DFT results

Task: estimate the PBEsol result for NbTe4 in P4/mcc (+1.5% biaxial strain in the (100) plane, other dimensions held).
Answer: energy difference ΔE with respect to the unstrained lattice 3.217 meV/atom and average in-plane stress (σxx + σyy)/2 (tensile > 0) 1.304 GPa